formula & symmetry & functional & CIE L* & CIELAB a* (+ red, − green) & CIELAB b* & C* value in CIELAB color space \\
\hline
rhombohedral Zn₁₀AuPt₄ & R-3m, rhombohedral & r2SCAN meta-GGA & 89 & 0.00 & 7 & 7 \\
monoclinic Zn₂Cu₂IrNi₂ & C2/m, monoclinic & r2SCAN meta-GGA & 83 & 1 & 2 & 2 \\
SrNiRhGe2 & P4/nmm & r2SCAN meta-GGA & 78 & 2 & 8 & 9 \\
CaPt12B6 & R-3m & r2SCAN meta-GGA & 77 & 0.00 & 3 & 3 \\
Mg2Pt2Ga3 & C2/m & r2SCAN meta-GGA & 80 & 1 & 3 & 3 \\
Y3TiBi5 & P63/mcm & r²SCAN+rVV10 & 78 & 1 & 2 & 2 \\
Ti6RhSn2 & P-62m & r2SCAN meta-GGA & 76 & 2 & 3 & 4 \\
tetragonal Au₅Ta & P4/mmm, tetragonal & r2SCAN meta-GGA & 81 & 8 & 12 & 15 \\
BaYAg10 & Pmmm & r2SCAN meta-GGA & 88 & -2 & 15 & 15 \\
tetragonal SnRh₂La₂ & P4/mbm, tetragonal & r2SCAN meta-GGA & 76 & 2 & -1 & 3 \\
tetragonal BiAuNb & I4/mmm, tetragonal & r2SCAN meta-GGA & 76 & 0.00 & -3 & 3 \\
rhombohedral Cu₂IrMg₄ & R-3m, rhombohedral & r2SCAN meta-GGA & 84 & -6 & -2 & 7 \\